{"compound": "AsCu3Se2Te2", "space_group": "C2", "system": "+3% strain applied along the [001] axis", "method": "DFT (r2SCAN)", "first-shell As bond distance (max.) [Å]": 2.674, "mean ε_trans [%]": -1.126}